Calculated properties

Compound & Space group & System & Method & Remark & Defect formation energy [eV] \\
\hline
Na4Si23 & Pm-3n & neutral Si vacancy, site 16i at 0.18 0.18 0.18, Si-rich & DFT-r2SCAN & - & 1.24 \\
PdNi₂InSb (palladium nickel indium antimonide) & No. 156 & v_In× center, 30 atoms per supercell, pure elements as reference & DFT-r2SCAN & - & 2.82 \\
YBiO2F2 & P-4m2 & neutral Y vacancy, Y-rich & DFT-r2SCAN & - & 10.64 \\
WMo₂Se₂Te₄ & No. 187 & v_Mo× center, 36 atoms per supercell, pure elements as reference & DFT-HSE06 & doubtful: it includes the strain energy of another functional's geometry & 3.61 \\
IrCo₂Ni₂Al₅ intermetallic & No. 99 & Ir_Ni× center (next to 8 Al, 1 Co, 1 Ir and 4 Ni), 40 atoms per supercell, pure elements as reference & DFT-PBEsol & - & -0.42 \\
InGa₄Al₃N₈ (indium gallium aluminum nitride) & No. 6 & v_Ga× center (site 4 of 4), 64 atoms per supercell, pure elements as reference & DFT-r2SCAN & - & 7.55 \\
Mg2InAl3O8 & C2/m & neutral Al vacancy (4-fold site), 28-atom cell, from the pure elements & DFT-r2SCAN & - & 12.75 \\
MgCd2Te3 & P21 & neutral Te vacancy (site 3 of 3), 24-atom cell, from the pure elements & LAK & doubtful: it includes the strain energy of another functional's geometry & 2.86 \\
Rb₂SiH₅F & No. 107 & v_H× center (site 1 of 2), 36 atoms per supercell, pure elements as reference & DFT-r2SCAN & - & 1.48 \\
MgPt5As & P4/mmm & neutral As vacancy, As-rich & DFT-r2SCAN & - & 3.36 \\
cinnabar-type HgSe & P3221 & neutral Hg vacancy, Hg-rich & r2SCAN+rVV10 & - & 2.28 \\
barium tetragermanate & No. 150 & v_Ge× center, 6g position, fractional coordinates 0.15, 0.66, 0.59, Ge-rich chemical potential & DFT-r2SCAN & - & 8.97 \\
Ga₂SSe₂ & No. 109 & S_Se× center, 50 atoms per supercell, pure elements as reference & DFT-HSE06 & doubtful: it includes the strain energy of another functional's geometry & -0.13 \\
Sr₂Zn₂As₃ (strontium zinc arsenide) & No. 12 & v_Zn× center, Zn-rich limit & DFT-r2SCAN & - & 1.00 \\
BiGaTeO₆ & No. 149 & v_O× center, O-rich limit & DFT-r2SCAN & - & 2.75 \\
Ag₃BiCd₂O₆ (silver bismuth cadmium oxide) & No. 12 & v_Ag× center, 4g position, fractional coordinates 0, 0.35, 0, Ag-rich chemical potential & DFT-r2SCAN & - & 1.55 \\
FeCo₃ intermetallic & No. 123 & v_Fe× center, Fe-rich limit & DFT-r2SCAN & - & 2.53 \\
Mg8Bi & I4/mmm & neutral Bi vacancy, 72-atom cell, Mg-rich & optB86b-vdW & doubtful: it includes the strain energy of another functional's geometry & 1.17 \\
GaAl7P8 & P3m1 & neutral P vacancy (site 4 of 8), 64-atom cell, from the pure elements & r2SCAN+D3(BJ) & - & 4.61 \\
Sb6S2Se4Te3 & P1 & neutral Sb-on-Se antisite (site 1 of 4), 30-atom cell, from the pure elements & PBEsol+D3(BJ) & doubtful: it includes the strain energy of another functional's geometry & 0.94 \\
Ca₃Ag₄Al₇ intermetallic & No. 2 & v_Ag× center (6-fold site), 28 atoms per supercell, pure elements as reference & rMS-RPBEl & doubtful: it includes the strain energy of another functional's geometry & 1.17 \\
Hf₃ZrSe₃Te₅ & No. 156 & Hfᵢ× center, 48 atoms per supercell, pure elements as reference & rVV10 & - & 0.00 \\
Hf₄Co₇Ge₃Si₃ & No. 160 & v_Co× center (6-fold site), 34 atoms per supercell, pure elements as reference & SevenNet-0 (machine-learned potential) & - & 1.20 \\
Sc₃MgO (scandium magnesium oxide) & No. 221 & v_Mg× center, Mg-rich limit & DFT-r2SCAN & - & 2.97 \\